{"compound": "BaErAgS3", "space_group": "C2/m", "method": "r2SCANh", "unit-cell volume [Å³]": 585.4, "number of formula units Z": 4, "volume per atom [Å³]": 24.39}
{"compound": "Ti6Co5Ir", "space_group": "Immm", "method": "MACE-MPA-0 (machine-learned potential)", "unit cell volume [Å³]": 326.8, "number of formula units Z": 2}
{"compound": "RbInAsTe", "space_group": "Cmcm", "method": "r2SCAN+rVV10", "volume of the conventional unit cell [Å³]": 1201, "number of atoms in the cell": 32}
{"compound": "trigonal BaSi2", "space_group": "P-3m1", "method": "DFT-HSE06", "unit-cell volume [Å³]": 76.17, "number of atoms in the cell": 3}
{"compound": "orthorhombic TiSiO4", "space_group": "Cmmm, #65", "method": "SevenNet-0 (machine-learned potential)", "unit cell volume (Z = 2) [Å³]": 111.9}
{"compound": "monoclinic Cu(IO3)2", "space_group": "P21, #4", "method": "r2SCAN+U+rVV10", "unit cell volume (18 atoms) [Å³]": 253.1}
{"compound": "Zr5MoRu4", "space_group": "P4/mmm", "method": "DFT-r2SCAN", "unit cell volume (Z = 1) [Å³]": 175.7, "volume per atom [Å³]": 17.57}
{"compound": "tetragonal Ni6RhCo", "space_group": "P4/mmm, #123", "method": "DFT-PBEsol", "conventional cell volume (8 atoms) [Å³]": 87.06, "volume per atom [Å³]": 10.88}
{"compound": "rhombohedral K3Au3P2", "space_group": "R-3m, #166", "method": "DFT-PBEsol", "unit cell volume (hexagonal axes, 24 atoms) [Å³]": 622.7}
{"compound": "tetragonal Ta2Cr", "space_group": "I4/mmm, #139", "method": "DFT (LDA)", "volume of the conventional unit cell (Z = 2) [Å³]": 90.43, "volume per atom [Å³]": 15.07}
{"compound": "cubic Sr2SnPtO6", "space_group": "Fm-3m, #225", "method": "PET-OMAD-S (machine-learned potential)", "volume of the conventional unit cell (Z = 4) [Å³]": 513.1}
{"compound": "rhombohedral Au3In2Sn", "space_group": "R32, #155", "method": "DFT-HSE06", "volume of the conventional unit cell (hexagonal axes, Z = 3) [Å³]": 409.8}
{"compound": "rhombohedral Tl2Hf5N4", "space_group": "R-3m, #166", "method": "DFT-r2SCAN", "conventional cell volume (hexagonal axes) [Å³]": 492.7, "number of formula units Z": 3, "volume per atom [Å³]": 14.93}
{"compound": "Cs2ThBr6", "space_group": "P-3m1", "method": "r2SCAN+D4", "conventional cell volume (Z = 1) [Å³]": 348.5}
{"compound": "tetragonal Ti2RuSi2", "space_group": "P4/mbm, #127", "method": "PET-MAD-S 1.6 (machine-learned potential)", "conventional cell volume (10 atoms) [Å³]": 143.9}
{"compound": "trigonal Sn3PtS6Se2", "space_group": "P3m1, #156", "method": "r2SCAN+D3(BJ)", "cell volume V (12 atoms) [Å³]": 274.1}
{"compound": "monoclinic LiTl2US4", "space_group": "P2/m, #10", "method": "DFT-r2SCAN", "unit cell volume [Å³]": 198.5, "number of formula units Z": 1}
{"compound": "rhombohedral CrF3", "space_group": "R-3c, #167", "method": "BLYP", "unit cell volume (hexagonal axes, Z = 6) [Å³]": 315.6, "volume per atom [Å³]": 13.15}
{"compound": "high cristobalite (SiO2)", "method": "rigid-ion Morse (force field)", "unit-cell volume [Å³]": 408.2, "number of formula units Z": 8}
{"compound": "rhombohedral CuMoF6", "space_group": "R-3, #148", "method": "DFT-PBEsol", "unit cell volume (hexagonal axes) [Å³]": 314.3, "number of atoms in the cell": 24}
{"compound": "triclinic Sc2YInAl2N6", "space_group": "P1, #1", "method": "DFT-PBE", "cell volume V [Å³]": 164.7, "number of formula units Z": 1, "volume per atom [Å³]": 13.72}
{"compound": "Ac4As3Br", "space_group": "Pm-3m", "method": "r2SCAN+rVV10", "volume of the conventional unit cell (Z = 1) [Å³]": 258.6, "volume per atom [Å³]": 32.33}
{"compound": "tetragonal RuRh2Pt", "space_group": "I-4m2, #119", "method": "DFT (LDA)", "unit cell volume [Å³]": 108.7, "number of formula units Z": 2}
{"compound": "orthorhombic CsAuO", "space_group": "Cmcm, #63", "method": "PBE+U+D3", "conventional cell volume [Å³]": 371.5, "number of formula units Z": 4, "volume per atom [Å³]": 30.96}
{"compound": "rhombohedral BaY2ReIrH12", "space_group": "R3m, #160", "method": "DFT-r2SCAN", "unit cell volume (hexagonal axes) [Å³]": 583.4, "number of atoms in the cell": 51}
{"compound": "kamchatkite KCu3O(SO4)2Cl", "space_group": "Pnma, #62", "method": "r2SCAN+U", "conventional cell volume [Å³]": 885.8, "number of atoms in the cell": 64, "volume per atom [Å³]": 13.84}
{"compound": "cubic TiRhIrGa", "space_group": "F-43m, #216", "method": "DFT-r2SCAN", "conventional cell volume (16 atoms) [Å³]": 228.0}
{"compound": "ZrP12", "space_group": "Fm-3m", "method": "DFT (LDA)", "unit cell volume [Å³]": 963.8, "number of atoms in the cell": 52}
{"compound": "monoclinic Cu4Si2S4TeSe", "space_group": "Cm, #8", "method": "DFT-r2SCAN", "unit-cell volume [Å³]": 464.2, "number of atoms in the cell": 24}
{"compound": "orthorhombic Au2HgGeS2Te2", "space_group": "Fmm2, #42", "method": "WC", "cell volume (Z = 4) [Å³]": 845.0}
{"compound": "cubic Na2KVF6", "space_group": "Fm-3m, #225", "method": "SevenNet-0 (machine-learned potential)", "volume of the unit cell (Z = 4) [Å³]": 690.0}
{"compound": "tetragonal Zn3S2Se", "space_group": "P-4m2, #115", "method": "DFT-PBEsol", "volume of the unit cell (12 atoms) [Å³]": 242.7}